Formula	Space group	Method	Result
cubic perovskite CsCaBr3	Pm-3m	PET-OMat-S (machine-learned potential)	unit cell volume 192.2 Å³; number of formula units Z 1
MgPbSn2O6	P4/mmm	PBE	conventional cell volume 138.0 Å³; number of formula units Z 1